When Al4CrC4 in P63/mmc is calculated with r²SCAN, the bulk modulus is 170 GPa.
We ran r²SCAN on YTi2Ga4 in I4/mmm and found that its bulk modulus is 102 GPa.
When InGeTe3 in P-31m is calculated with r²SCAN, the bulk modulus is 19 GPa.
When Pt2WV in Cmmm is calculated with SevenNet-0 (machine-learned potential), the bulk modulus is 311 GPa.
When RhGa2Al in Cmcm is calculated with r²SCAN, the bulk modulus is 119 GPa.
When Sr3Cu2Sc2O5S2 in I4/mmm is calculated with r²SCAN, the bulk modulus is 100 GPa.
When VAlO3 in P1 is calculated with r²SCAN+U, the bulk modulus is 167 GPa.
When CoFe2Mn in I4/mmm is calculated with GGA-PBEsol (remark: doubtful), the bulk modulus is 185 GPa.
We ran r²SCAN on Al2Zn3Ni8Sc3 in Pm-3m and found that its bulk modulus is 147 GPa.
We ran PET-OMAD-S (machine-learned potential) on Ga2PtCa in Cmcm and found that its bulk modulus is 72 GPa.
We ran GGA-PBEsol on Ag3Si in Pmm2 and found that its bulk modulus is 118 GPa.
When AlAsO4 (aluminum arsenate) in Cmmm is calculated with GGA-PBEsol, the bulk modulus is 221 GPa. In the lab, AlAsO4 (trigonal, P3121) shows a bulk modulus of 36 GPa.